DFT results

Q: What does BEEF-vdW give for NaCl-type potassium bromide?
A: The unit-cell volume (Z = 4) is 309.8 Å³.

Q: What does MACE-MPA-0 (machine-learned potential) give for In2AlGaSe4 (space group C2)?
A: The volume of the unit cell is 452.9 Å³, the number of formula units Z is 2 and the volume per atom is 28.31 Å³.

Task: estimate the LAK result for high quartz (silicon(IV) oxide).
Answer: unit cell volume 122.3 Å³, number of formula units Z 3 and volume per atom 13.59 Å³

Task: estimate the HSEsol result for La4RhLi3 (space group Pmm2).
Answer: unit cell volume (Z = 1) 225.0 Å³ and volume per atom 28.13 Å³